DFT results

We ran r2SCAN with hybrid band edges on amorphous B0.5Ti0.5O1.5N0.17 on 4H-SiC (remark: a learned potential made the glass) and found that its valence-band offset ΔE_v (barrier for holes) is 1.785 eV.